Ca6Co5O15 (C2) by r2SCAN+U => unit cell volume (52 atoms) 586.0 Å³
CaPdAuGa2 (P4/nmm, #129) by r²SCAN => unit cell volume (Z = 2) 193.8 Å³
Rb2CuInBr6 (I4/m, #87) by HSEsol => unit cell volume (Z = 2) 590.8 Å³
Sr2EuSnS4 (P4/mmm) by r²SCAN => unit cell volume 211.6 Å³, number of atoms in the cell 8
GaAlBP3 (Cm, #8) by PBEsol => unit cell volume (Z = 2) 204.3 Å³, volume per atom 17.02 Å³
AlB2-type ScB2 (P6/mmm) by SCAN => unit cell volume (3 atoms) 29.96 Å³, volume per atom 9.985 Å³
Co3Ni2Si10 (I4/mmm) by GFN1-xTB (tight binding) => unit cell volume (Z = 2) 421.6 Å³
orthorhombic yttrium pentaphosphate by r²SCAN => unit cell volume 999.2 Å³, number of atoms in the cell 80
La3Lu3MoSn2 (P-62m, #189) by r²SCAN => unit cell volume (9 atoms) 266.3 Å³
Sr2ScTaO6 (Pmm2, #25) by LDA (remark: doubtful) => unit cell volume (10 atoms) 127.9 Å³, volume per atom 12.79 Å³
ZnGa2SiAs4 (I-42m) by HSE06+D3 => unit cell volume 342.7 Å³, number of formula units Z 2
magnesium chromate (MgCrO4) (Cmcm, #63) by r2SCAN+rVV10 => unit cell volume 284.4 Å³, number of formula units Z 4
Hf8Cd2Al2N5 (P-3m1) by r²SCAN => unit cell volume 258.9 Å³, number of formula units Z 1
WMoS3Se (Cm, #8) by r2SCAN+D3(BJ) => unit cell volume (12 atoms) 222.9 Å³, volume per atom 18.57 Å³
Pd9InPb2 (P-3m1) by r²SCAN => unit cell volume (Z = 1) 199.8 Å³
Ca5Sn2Te2 (Cmce, #64) by r2SCAN+rVV10 => unit cell volume (36 atoms) 1090 Å³
RuIrCu2Al2 (Fmm2, #42) by LDA => unit cell volume 313.1 Å³, number of atoms in the cell 24, volume per atom 13.05 Å³
Hf4GaS8 (F-43m, #216) by MS1 => unit cell volume 1135 Å³, number of atoms in the cell 52, volume per atom 21.82 Å³
CsMo3Se3 (P63/m, #176) by r2SCAN+rVV10 => unit cell volume (14 atoms) 355.2 Å³
GeSi9 (I-4, #82) by PBE => unit cell volume 414.4 Å³, number of formula units Z 2
yttrium metaborate (YB3O6) (R3, #146) by HSE06 => unit cell volume (hexagonal axes) 241.8 Å³, number of formula units Z 3, volume per atom 8.060 Å³
Mg2Cd2Se3S (Cm, #8) by PBEsol => unit cell volume 419.7 Å³, number of atoms in the cell 16
strontium aluminate (SrAl2O4) (P21/m, #11) by PBEsol => unit cell volume 154.9 Å³, number of formula units Z 2
ScAgTe2 (P2/m, #10) by PBEsol => unit cell volume 221.5 Å³, number of atoms in the cell 8